trigonal Cs2NiTeO6 (space group P-3m1), at 16 GPa by G0W0+BSE -> energy of the lowest bright exciton 3.266 eV